Simulation summary

r²SCAN gives Ag$_{5}$F$_{5}$S (space group C2/m, no. 12) a daylight transmittance of a 10 nm film of 80 %, an energy width ΔE of the hyperbolic window of 0.36 eV and a mean imaginary part of the interband dielectric function from 800 to 2500 nm of 5.6.
r²SCAN gives CuNi$_{2}$Sc$_{2}$ (space group C2/c, no. 15) a mean net atomic charge of Sc from Bader analysis of 1.51 e, a mean net atomic charge of Ni from Bader analysis of -1.11 e and a mean net atomic charge of Cu from Bader analysis of -0.80 e.
r²SCAN gives Lu13Ni6In (space group R-3m) a mean net atomic charge of Lu from Bader analysis of 1.02 e, a mean net atomic charge of Ni from Bader analysis of -1.82 e and a mean net atomic charge of In from Bader analysis of -2.31 e.
PBEsol gives BaMn$_{2}$Sn$_{2}$ (space group I4/mmm, no. 139) (applied [100]–[001] shear of +1.5%) (remark: doubtful: a reported test of magnetic order or of stability may not show what is said of it) a minimum optical phonon frequency ω$_{min}$ at the Γ point (imaginary modes negative) of 29.98 1/cm.
r2SCAN+rVV10 shifted to the HSE06 gap predicts that Sb$_{2}$Se$_{3}$ (space group P2$_{1}$/c, no. 14) has a calculated energy difference ΔE (absorption onset minus band gap) of 0.34 eV, a direct absorption onset at α = 10 μm⁻¹ of 2.20 eV, an α at 589 nm (direct transitions only) of 7.4 per μm and a η$_{max}$ of an ideal 0.5 μm thick solar cell (direct transitions only) of 22.1 %.
r²SCAN gives O$_{12}$Rb$_{2}$TeW$_{3}$ (space group P31c, no. 159) an energy difference ΔE (non-polar reference minus polar structure) of 90.4 meV/atom.
r2SCAN+rVV10 predicts that Pmmn Cu3Sn(021) on Pm-3m Na3OCl(100) (remark: this method failed a lab check: work of separation) has an ideal work of separation of 1.08 J/m2.
r2SCAN+rVV10 predicts that S$_{5}$SbSc$_{2}$ (space group Imm2, no. 44) has a calculated direct gap E$_{g}$^dir of 1.76 eV.
PBE0 gives stibnite S$_{3}$Sb$_{2}$ (space group Pnma, no. 62) (after r2SCAN+rVV10 structural relaxation) a calculated band gap E$_{g}$ of 2.44 eV. As measured, it has a band gap of 1.7 eV (0 K).
r²SCAN gives F$_{7}$SbZn (space group Imma, no. 74) a F a-axis RMS displacement at 298 K of 0.168 Å, a u$_{rms}$(F) along b at 298 K of 0.181 Å and a root-mean-square displacement of fluorine along the c axis at 298 K of 0.189 Å.
r²SCAN predicts that Si on B's site next to a vacancy of B in BN (space group F-43m) has a (+/0) charge transition level above the VBM of 0.59 eV, a (0/-) charge transition level above the VBM of 1.64 eV and a (-/2-) charge transition level above the VBM of 2.52 eV.
r2SCAN+U predicts that AgMgCrF6 (space group P-31c) has an electric field gradient V$_{zz}$ at Cr of 0.82 ×10²¹ V/m², a Cr quadrupolar asymmetry parameter η$_{Q}$ of 0.00, a magnitude of the Cr quadrupole coupling constant of 2.99 MHz, a Cr NQR frequency ν$_{NQR}$ (highest line) of 1.50 MHz, an electric field gradient V$_{zz}$ at F of 7.14 ×10²¹ V/m² and a F quadrupolar asymmetry parameter η$_{Q}$ of 0.77.